* Zn2OS [Pmmn]: mBEEF conduction-band effective mass 0.20 m_0
* Au₃Mn₂ [C2/m, #12]: r²SCAN minimum manganese–gold bond distance d_min 2.77 Å
* scheelite-type LuVO4 [I41/a], C substituting for O, 1 in 16: PBEsol total spin magnetic moment of the cell 2 Bohr magnetons
* Sn₃Nb₂TaSe₆ [P6̄2m, #189]: r²SCAN largest normal-mode wavenumber at the simulation cell's Brillouin-zone center 312.9 cm⁻¹